DFT results

- CuBC₄N₄ in P4̄3m, -2.4% biaxial strain in the (111) plane: DFT-PBEsol calculated smallest valence-to-conduction band gap at the same k-point 3.398 eV
- SnO2 in P42/mnm, S migration by the vacancy mechanism, rutile, on O's site, paired with a vacancy of O, charge +2: DFT-HSE06 barrier to migration in the [0 0 1] direction 2.19 eV, energy of the highest saddle point for an impurity jump 2.11 eV
- Gd₅O₄(SeO₃)₂Br₃ in C2/m: DFT-r2SCAN phonon cut-off frequency ν_max 917 cm⁻¹, highest zone-center longitudinal optical phonon frequency 917 cm⁻¹, centroid of the phonon DOS 280 cm⁻¹, Debye temperature θD from the average phonon frequency 537 K, maximum phonon gap 141 cm⁻¹, energy of zero-point lattice vibrations 52.0 meV per atom
- ScTi₂Ru₃ in P4/mmm, point defect Ni(Ru) (next to 6 Ru and 8 Ti), 1 in 12: DFT-r2SCAN density of states N(E) averaged over approximately EF ± 0.4 eV 0.341 states/eV per atom
- Cu₃ZnGa in Cmcm: DFT-r2SCAN shortest Cu–Ga distance 2.51 Å, shortest Cu–Zn distance 2.52 Å, nearest-neighbour spacing d(Cu–Cu) 2.54 Å
- Cu3Bi in Pm-3m: DFT-r2SCAN imaginary part of the dielectric constant due to interband transitions at 0.5 eV 28, imaginary part of the dielectric constant due to interband transitions at 0.75 eV 23, imaginary part of the dielectric constant due to interband transitions at 1 eV 8.4, imaginary part of the dielectric constant due to interband transitions at 1.25 eV 6.9, imaginary part of the dielectric constant due to interband transitions at 1.5 eV 11, imaginary part of the dielectric constant due to interband transitions at 2 eV 22
- AuCd₂Zn in Fm3̄m: DFT-r2SCAN average volume per atom 18 Å3/atom
- ilmenite-type CuVO₃ in R3̄, interstitial vanadium: r2SCAN with HSE06 band edges (remark: further charges may be stable) ZPL position for hole capture by a center of charge +3 0.83 eV, lattice relaxation energy for hole capture by the +3 charge state 0.20 eV, emission peak energy for radiative hole capture in charge state +3 0.63 eV, full width at half maximum of the emission band at room temperature for hole capture at charge +3 0.24 eV
- NiPt₂Se₆ in C2/m: r2SCAN+rVV10 square root of the per-axis mean-square displacement (MSD) of Ni at 298 K 0.086 Å, square root of the per-axis mean-square displacement (MSD) of Pt at 298 K 0.080 Å, square root of the per-axis mean-square displacement (MSD) of Se at 298 K 0.091 Å
- TaNbBi2 in Pmm2, +1% biaxial strain in the (010) plane: DFT-PBEsol E_strain 1.699 meV per atom, average of the two in-plane principal stresses (tension taken as positive) 0.992 GPa
- Cu3ZnCr4O12 in Im-3: r2SCAN+U EFG asymmetry parameter η at the Cr site 0.00, absolute value of eQV_zz/h at the chromium nucleus 0.267 MHz, highest pure quadrupole resonance frequency of chromium 0.134 MHz, Vzz at the O nucleus -7.15 ×10²¹ V/m², EFG asymmetry parameter η at the O site 0.84, absolute value of eQV_zz/h at the oxygen nucleus 4.43 MHz
- AuBe12 in I4/mmm, (110) surface, ending in 2 Be over 2 Be and 2 Be and, on the other side, ending in 2 Be over 2 Be and AuBe2: DFT-r2SCAN mean surface energy γ 1.56 J m-2, directionally averaged mean tensile surface stress f 3.4 N/m
- Cu21OTe16 in Pm, wavelength: 633, thickness: 10: PBEsol, for the best-conducting or the mean polarisation (remark: above a zero of ε1 at 1.88 eV that is too damped to count) lowest plasmon energy for the most conductive or the average polarisation 15.53 eV
- BaSnCuSe3 in P21/m: DFT (LDA) (remark: doubtful: it includes the strain energy of another functional's geometry) formation enthalpy -0.9 eV per atom
- InNp2F8 in C2/m: r2SCAN+U mean net atomic charge of In from Bader analysis 0.97 e, mean net atomic charge of Np from Bader analysis 2.65 e, mean net atomic charge of F from Bader analysis -0.78 e
- Bi₃AlSb₂O₁₁ in Pc: DFT-HSE06 calculated E_gap 4.3 eV